First-principles data

Formula & Theory & Valence-band offset (Bi$_{2}$O$_{2}$Se minus MgGeP$_{2}$) [eV] & Conduction-band offset (Bi$_{2}$O$_{2}$Se minus MgGeP$_{2}$) [eV] \\
\hline
I4/mmm Bi2O2Se(101) on I-42d MgGeP2(001) & r2SCAN+rVV10 with HSE06 band edges & -0.267 & -1.40 \\